Compound & Space group & Case & observed & Theory & Calculated band gap [eV] \\
\hline
LiBePdBr$_5$ & Cm & - & - & hybrid DFT (HSE06) & 1.68 \\
cubic BN & - & -0.5% biaxial strain in the (111) plane & unstrained BN (zincblende, F-43m): band gap 6.4 eV (300 K) & HSE06@PBE & 5.86 \\
elpasolite-type Cs$_2$AgInF$_6$ & - & (110)-oriented surface, 9.6 Å film & - & HSE06@PBE & 4.22 \\
BaPbLuTaO$_6$ & R3 & - & - & hybrid DFT (HSE06) & 4.90 \\